Computed values

Our DFT code (r²SCAN) run on SnO, doped with 10^19.56 cm⁻³ Na and 10^19.4 cm⁻³ Pb, grown at 300 °C with anion share 1 (remark: in holes, at the solubility limit) finished: log10 of the doping limit per cm³ = 19.42
Our DFT code (r²SCAN) run on GaAs:Be (50% GaSb, [Be] = 10^19.5 cm⁻³, growth temperature 550 °C, anion share 0.3) (remark: in holes, at the solubility limit) finished: log10 of the doping limit per cm³ = 19.99
VASP (PBEsol) run on arsenic-doped ZnTe with a dopant concentration of 10^16 cm⁻³, annealed at 500 °C after growth at 1000 °C, an anion share of 1 and a hydrogen partial pressure of 10^−1 bar (remark: in holes, at the solubility limit) finished: log10 of the doping limit per cm³ = 19.58
HSE (25% exact exchange in Si, 33% in Ge) defect energies with mass action run on Si:B (N_B = 10^19.45 cm⁻³, T_growth = 1200 °C) (remark: in holes, at the solubility limit) finished: log10 of the doping limit per cm³ = 19.68
VASP (PBEsol with hybrid band edges) run on SnO containing 10^17.5 Tl atoms/cm³, grown at 450 °C and anion richness 1 (0 = anion-poor, 1 = anion-rich) (remark: in holes, at the solubility limit) finished: log10 of the doping limit per cm³ = 18.90
VASP (PBEsol) run on WS₂ incorporating 10% MoS₂ and 10^20.55 niobium atoms per cm³, grown at 800 °C with anion share 1 under a hydrogen pressure of 10^−2 bar and subsequently heat-treated at 500 °C (remark: hydrogen from H2 or its compound with the anion, whichever gives it the lower chemical potential; in holes, at the solubility limit) finished: log10 of the doping limit per cm³ = 20.67
Our DFT code (r²SCAN) run on Ge:Ga (N_Ga = 10^19.25 cm⁻³, T_growth = 900 °C) (remark: in holes, at the solubility limit) finished: log10 of the doping limit per cm³ = 20.94
VASP (PBEsol) run on CuGaSe2 with 40% CuGaS2, doped with 10^20.55 cm⁻³ Zn, grown at 950 °C with anion share 1 and copper share 1 (remark: in holes, at the solubility limit) finished: log10 of the doping limit per cm³ = 21.06
VASP (PBEsol with hybrid band edges) run on ZnTe doped to 10^18.85 atoms/cm³ with lithium and to 10^20.7 atoms/cm³ with sulfur (grown at 1000 °C, anion share 1) (remark: in holes, at the solubility limit) finished: log10 of the doping limit per cm³ = 19.06
HSE (33% exact exchange) defect energies in mass action run on GaP with 32% GaAs, doped with 10^19.3 cm⁻³ Be, grown at 1000 °C with anion share 0.5 and 10^−1 bar of hydrogen, annealed at 550 °C (remark: in holes, at the solubility limit) finished: log10 of the doping limit per cm³ = 19.66
Our DFT code (r²SCAN) run on SnS containing 10^18.46 Na atoms/cm³, grown at 310 °C and anion richness 1 (0 = anion-poor, 1 = anion-rich) (remark: in holes, at the solubility limit) finished: log10 of the doping limit per cm³ = 20.12
HSE (33% exact exchange) defect energies in mass action run on ZnSe containing 10^18.3 Li atoms/cm³, grown at 850 °C and anion richness 1 (0 = anion-poor, 1 = anion-rich) (remark: in holes, at the solubility limit) finished: log10 of the doping limit per cm³ = 18.15
Our DFT code (r²SCAN) run on GaAs with 50% GaP, doped with 10^19.24 cm⁻³ Mg, grown at 1000 °C with anion share 0.8 and 10^−2 bar of hydrogen, annealed at 500 °C (remark: in holes, at the solubility limit) finished: log10 of the doping limit per cm³ = 19.69
Our DFT code (r²SCAN) run on SnSe containing 10^18.8 Na atoms/cm³, grown at 400 °C and anion richness 1 (0 = anion-poor, 1 = anion-rich) (remark: in holes, at the solubility limit) finished: log10 of the doping limit per cm³ = 20.19
HSE (25% exact exchange, 33% in cubic BN) defect energies in mass action run on BAs containing 10^19.2 Be atoms/cm³, grown at 900 °C and anion richness 0.5 (0 = anion-poor, 1 = anion-rich) (remark: in holes, at the solubility limit) finished: log10 of the doping limit per cm³ = 19.02
Our DFT code (r²SCAN) run on silicon with zinc and phosphorus concentrations of 10^17.3 and 10^16 cm⁻³ respectively, grown at 1200 °C under a hydrogen partial pressure of 10^−4 bar and post-annealed at 600 °C (remark: in holes, at the solubility limit) finished: log10 of the doping limit per cm³ = 17.35